Simulation summary

When Y6P3SeS2 (C2/m) is calculated with DFT (r2SCAN), the energy above hull (E_hull) is 4 meV/atom, the cohesive energy E_c is 5.72 eV/atom, the density of states at the Fermi energy is 0.32 per eV per atom, the γ_bare is 9.1 mJ/(mol K²) and the density is 4.72 g/cm³.

We ran DFT (r2SCAN) on Al2RuNi9 (P4/mmm) and found that its energy above hull (E_hull) is 36 meV/atom, its cohesive energy E_c is 4.86 eV/atom, its density of states at the Fermi energy is 0.72 per eV per atom, its γ_bare is 20.3 mJ/(mol K²) and its density is 8.46 g/cm³.

We ran DFT (r2SCAN) on V2Ni3Ru3 (Pmmm) and found that its energy above hull (E_hull) is 23 meV/atom, its cohesive energy E_c is 5.46 eV/atom, its density of states at the Fermi energy is 0.67 per eV per atom, its γ_bare is 12.56 mJ/(mol K²) and its density is 9.91 g/cm³.

When TiAg6F12 (R-3) is calculated with DFT (r2SCAN), the constant-volume heat capacity at 50 K is 165 J/(mol K), the constant-volume heat capacity at 100 K is 287 J/(mol K), the constant-volume heat capacity at 200 K is 391 J/(mol K), the constant-volume heat capacity at 298 K is 429 J/(mol K), the constant-volume heat capacity at 600 K is 462 J/(mol K) and the constant-volume heat capacity at 1000 K is 469 J/(mol K).

When TiCoZn (P4mm) is calculated with DFT (r2SCAN), the energy above hull (E_hull) is 64 meV/atom, the cohesive energy E_c is 3.88 eV/atom, the density of states at the Fermi energy is 0.36 per eV per atom, the γ_bare is 2.52 mJ/(mol K²) and the density is 7.06 g/cm³.

We ran DFT (r2SCAN) on TiZrSbP (P-6m2) and found that its energy above hull (E_hull) is 11 meV/atom, its cohesive energy E_c is 5.22 eV/atom, its density of states at the Fermi energy is 0.30 per eV per atom, its γ_bare is 2.84 mJ/(mol K²), its density is 6.17 g/cm³ and its E_form (SOC) is -1.142 eV/atom.

When CuRh4Mg3 (Pmmm) is calculated with DFT (r2SCAN), the energy above hull (E_hull) is 48 meV/atom, the cohesive energy E_c is 4.16 eV/atom, the density of states at the Fermi energy is 0.72 per eV per atom, the γ_bare is 13.60 mJ/(mol K²) and the density is 8.04 g/cm³.

We ran r²SCAN+rVV10 on K2LiPa3S8 (Cm) and found that its energy above hull (E_hull) is 86 meV/atom, its cohesive energy E_c is 5.23 eV/atom, its density of states at the Fermi energy is 0.26 per eV per atom, its γ_bare is 8.4 mJ/(mol K²), its density is 4.18 g/cm³ and its E_form (SOC) is -1.765 eV/atom.

When IrRhLu2 (Fm-3m) is calculated with DFT (r2SCAN), the energy above hull (E_hull) is 0.0 meV/atom, the cohesive energy E_c is 6.34 eV/atom, the density of states at the Fermi energy is 0.30 per eV per atom, the γ_bare is 2.80 mJ/(mol K²), the density is 14.46 g/cm³ and the E_form (SOC) is -1.036 eV/atom.

When TiMn2O6 (P42/mnm) is calculated with r²SCAN+U, quasi-harmonic to first order, at constant pressure, with the electrons' part, if any, the C_P (r²SCAN+U, T = 300 K) is 161.1 J/(mol K).

When Ni2Nb4N (Fd-3m) is calculated with DFT (r2SCAN), the S_vib at 50 K is 9.8 J/(mol K), the S_vib at 100 K is 48.3 J/(mol K), the S_vib at 200 K is 126.0 J/(mol K), the S_vib at 298 K is 184.1 J/(mol K), the S_vib at 600 K is 297.5 J/(mol K) and the S_vib at 1000 K is 384.3 J/(mol K).

We ran DFT (r2SCAN) on PtRh3Y2 (R-3m) and found that its energy above hull (E_hull) is 0.0 meV/atom, its cohesive energy E_c is 5.93 eV/atom, its density of states at the Fermi energy is 0.65 per eV per atom, its γ_bare is 9.18 mJ/(mol K²), its density is 10.59 g/cm³ and its E_form (SOC) is -0.888 eV/atom.